Calculated properties

At the DFT-LDA level, hexagonal beryllium arsenide (Be₃As₂) (P6₃/mmc, #194) shows a volume of the unit cell of 146.7 Å³, a number of formula units Z of 2 and a volume per atom of 14.67 Å³.
At the r2SCAN+rVV10 level, Mo2SeS3 (P21/m) shows a unit-cell volume of 225.1 Å³ and a number of atoms in the cell of 12.
At the GGA-PBE level, SiC3 (Cc) shows a cell volume V of 119.9 Å³ and a number of atoms in the cell of 16.
At the PET-OMat-S (machine-learned potential) level, FePd (P-6m2) shows a volume of the conventional unit cell (Z = 1) of 27.71 Å³ and a volume per atom of 13.86 Å³.
According to rSCAN, hexagonal HfNiP (P6̄m2, #187) has a cell volume (Z = 1) of 42.94 Å³.
At the HISS level, monoclinic Ag₃Sn₅ (Cm, #8) shows a volume of the unit cell (Z = 2) of 384.0 Å³.
According to PBE+D3(BJ), Al4TeSe2S (P3m1) has a unit-cell volume of 201.0 Å³ and a number of formula units Z of 1.
At the SevenNet-0 (machine-learned potential) level, Ba3Bi2P4 (C2/c) (remark: doubtful: it relaxed to a cell whose proportions differ from the given one's by over 8%) shows a unit-cell volume of 1176 Å³, a number of atoms in the cell of 36 and a volume per atom of 32.67 Å³.